DFT results

MACE-MPA-0+D3(BJ) (machine-learned potential) gives SrI2 (R-3m) a unit cell volume (hexagonal axes) of 808.6 Å³ and a number of formula units Z of 6. r²SCAN+rVV10 predicts that NbI2Cl2 (Immm) has a unit cell volume (Z = 4) of 603.4 Å³.